DFT results

* ordered HfGe1.5Si0.5 (Pmma): DFT (r2SCAN) formation energy -0.49 eV atom⁻¹
* CuAgAuGa (F-43m): DFT (r2SCAN) formation energy -0.04 eV atom⁻¹
* AgRuF7 (P21/c): DFT (r2SCAN) formation energy -1.76 eV atom⁻¹
* SrSnSe2 (P21/c): r²SCAN+rVV10 electron effective mass m* 0.29 m_e
* a-SiO2/largely crystalline HfO2 with a layer of (Ag,Dy)Ox, Ag:Dy = 50:50: r²SCAN with HSE06's opening (remark: a learned potential made the glass; 4f levels left out) calculated Eg(slab) 3.752 eV
* CuZn (110) coating on molybdenum monocarbide (10−10): r²SCAN+rVV10 work of separation W_sep 3.15 J/m2, work of adhesion (limited to the metal's work of cohesion) 3.15 J/m2, Young's contact angle 18 °, interface spacing 1.73 Å
* KTlS (P21/m): r²SCAN+rVV10 electron effective mass along b 0.34 m_e, effective mass of electrons at an angle of 13° to the normal of the (100) plane 0.48 m_e, electron effective mass in a direction tilted 13 degrees from the c axis 0.65 m_e
* Y2IrNiZn (Imm2): DFT-PBEsol cell volume per atom 18.7 A^3/atom
* CaMg2FeH8 (P-3m1): hybrid DFT (HSE06) calculated direct gap Eg^dir 4.18 eV, calculated band gap in the presence of spin-orbit coupling 3.57 eV
* Ti5Si3(0001) contact on Si0.5Ge0.5(111) with N at the Ge or Si site of the interface, 1.88×10¹⁴ per cm²: hybrid DFT (HSE06) (remark: another sort of site lies lower; the contact is strongly strained; the reference site may not be converged; a lone dopant may differ; an idealized interface; the same calculation in r2SCAN failed its lab check) E_seg (relative to bulk Si0.5Ge0.5) -4.28 eV, E_seg (relative to bulk Ti5Si3) -3.60 eV, impurity transfer energy from bulk Si0.5Ge0.5 to bulk Ti5Si3 -0.69 eV
* K2Cu(SO4)2·6H2O (P21/c): r²SCAN+U energy above the convex hull 0.0 meV/atom, theoretical density 2.27 g/cm^3; vs experiment: density = 2.22 g/cm³ (298 K)
* ZnGaON (Pmc21): DFT (r2SCAN) bulk modulus 160 GPa
* Cmcm NiB(010) on I41md TaP(001): r²SCAN+rVV10 shortest interatomic distance across the interface 2.41 Å, contact potential 0.580 eV
* Cu2PtAl3 (Cmmm): r²SCAN+SOC formation energy -0.47 eV atom⁻¹
* RhF3 (Fd-3m): DFT (r2SCAN) static dielectric constant ε0 4.6
* NiPtS2 (P42/m): r²SCAN+rVV10 theoretical density 8.41 g/cm^3, energy relative to the most stable decomposition products 35 meV/atom, cohesive energy per atom 4.77 eV atom⁻¹
* ScTl (P4/mmm): DFT (r2SCAN) formation energy -0.35 eV atom⁻¹
* Na2Yb(CO3)2F (C2/c): DFT (r2SCAN) number of 2p electrons per oxygen atom in filled states 4.8, VBM-referenced center of mass of the occupied O 2p partial DOS -3.12 eV, number of 2p electrons per fluorine atom in filled states 5.6, VBM-referenced center of mass of the occupied F 2p partial DOS -3.73 eV
* (110)-oriented La3RhSe2 surface (I4/mmm), 12.1 Å film: hybrid DFT (HSE06) calculated band gap 0.00 eV
* Li4Ce3YSe8 (R-3m): DFT (r2SCAN) electron effective mass m* 0.88 m_e
* AgAsO4 (C2/c): DFT (r2SCAN) effective electron mass at 5° to the [10−1] direction 3.1 m_e, electron effective mass along b 4.7 m_e, effective electron mass at 2° to the [101] direction 5.8 m_e
* Mg2AgBi (P4/mmm): DFT (r2SCAN) absorptive part of the interband relative permittivity at 0.5 eV 39, absorptive part of the interband relative permittivity at 0.75 eV 28, absorptive part of the interband relative permittivity at 1 eV 26, absorptive part of the interband relative permittivity at 1.25 eV 29, absorptive part of the interband relative permittivity at 1.5 eV 25, absorptive part of the interband relative permittivity at 2 eV 20
* Ca3La2Au2 (C2/m): DFT (r2SCAN) Ca 3d partial density of states at the Fermi level per eV per Ca atom 0.44, La 5d partial density of states at the Fermi level per eV per La atom 1.19, La 4f partial density of states at the Fermi level per eV per La atom 0.091, Au 5d partial density of states at the Fermi level per eV per Au atom 0.039
* zinc germanium nitride (010)/magnesium germanide (111) junction: r²SCAN+rVV10 work of separation W_sep 1.58 J/m2, shortest interatomic distance across the interface 1.98 Å, interface dipole (ID) 1.60 eV